First-principles data

Within r2SCAN+U+rVV10, MgV6O5F19 [P1] is found to have a Bader volume averaged over Mg sites of 4.5 Å^3, a Bader volume averaged over V sites of 6.5 Å^3, a Bader volume averaged over O sites of 13.9 Å^3 and a Bader volume averaged over F sites of 13.6 Å^3.

hexagonal AgNa5P2 [#194] was studied in r2SCAN, where its Bader volume averaged over Na sites equals 11.1 Å^3, its Bader volume averaged over Ag sites equals 34.8 Å^3 and its Bader volume averaged over P sites equals 48.9 Å^3.

tetragonal Pt6MnMo [#123] was studied in r2SCAN, where its Bader volume averaged over Mo sites equals 12.1 Å^3, its Bader volume averaged over Mn sites equals 9.9 Å^3 and its Bader volume averaged over Pt sites equals 16.5 Å^3.

Within r2SCAN, orthorhombic Mg11Ca3 [#71] is found to have a Bader volume averaged over Ca sites of 18.1 Å^3 and a Bader volume averaged over Mg sites of 29.8 Å^3.